First-principles data

DFT (r2SCAN) predicts that orthorhombic Sn$_3$Ag$_2$Ca$_2$ in Cmcm has an average interband ε₂ between 800 and 2500 nm of 14. DFT (r2SCAN) gives tetragonal ScSmGe in I4/mmm an average interband ε₂ between 800 and 2500 nm of 16. DFT (r2SCAN) predicts that tetragonal ZnPd$_{12}$Hf$_3$ in P4/mmm has an average interband ε₂ between 800 and 2500 nm of 16. DFT (r2SCAN) gives Pd4Pt4Cu in I4/mmm an average interband ε₂ between 800 and 2500 nm of 61. r2SCAN+rVV10 predicts that trigonal Y$_2$C in P$\bar{3}$m1 has an average interband ε₂ between 800 and 2500 nm of 14. DFT (r2SCAN) predicts that tetragonal AlCuTi$_2$ in P4/mmm has an average interband ε₂ between 800 and 2500 nm of 30. DFT (r2SCAN) gives tetragonal Pt$_5$Ni$_4$ in I4/mmm an average interband ε₂ between 800 and 2500 nm of 48. DFT (r2SCAN) gives orthorhombic Cu$_2$Ir$_2$Ca$_3$Si$_4$ in Immm an average interband ε₂ between 800 and 2500 nm of 26. DFT (r2SCAN) gives monoclinic PdCa$_2$Ge$_2$ in C2/m an average interband ε₂ between 800 and 2500 nm of 17. DFT (r2SCAN) predicts that orthorhombic AuSc$_6$C$_4$ in Cmcm has an average interband ε₂ between 800 and 2500 nm of 19. DFT (r2SCAN) predicts that Hf2MoZn2 in Cmmm has an average interband ε₂ between 800 and 2500 nm of 29. DFT (r2SCAN) predicts that monoclinic TiZr$_2$C$_2$ in C2/m has an average interband ε₂ between 800 and 2500 nm of 27. DFT (r2SCAN) gives orthorhombic IrNiCrV in Pmmm an average interband ε₂ between 800 and 2500 nm of 40. DFT (r2SCAN) gives CoGa2Al6 in Immm an average interband ε₂ between 800 and 2500 nm of 19. DFT (r2SCAN) gives VPt7 in I4/mmm an average interband ε₂ between 800 and 2500 nm of 82. r2SCAN+rVV10 gives YMnB in P4/nmm an average interband ε₂ between 800 and 2500 nm of 24. DFT (r2SCAN) predicts that Hf2Ni3CuIn2 in P3m1 has an average interband ε₂ between 800 and 2500 nm of 28. DFT (r2SCAN) gives tetragonal CrNbTa$_4$ in P4/mmm an average interband ε₂ between 800 and 2500 nm of 31. DFT (r2SCAN) predicts that YVB4 in P6/mmm has an average interband ε₂ between 800 and 2500 nm of 33. DFT (r2SCAN) gives tetragonal Al$_2$GaTa in I4/mmm an average interband ε₂ between 800 and 2500 nm of 11. DFT (r2SCAN) predicts that tetragonal AgMnTi$_2$ in P4/mmm has an average interband ε₂ between 800 and 2500 nm of 36. DFT (r2SCAN) predicts that tetragonal SnZn$_2$Ag$_9$ in P4/mmm has an average interband ε₂ between 800 and 2500 nm of 36. DFT (r2SCAN) predicts that orthorhombic AlRuTh in Pnma has an average interband ε₂ between 800 and 2500 nm of 39. DFT (r2SCAN) predicts that orthorhombic GaSc$_3$O in Cmcm has an average interband ε₂ between 800 and 2500 nm of 20.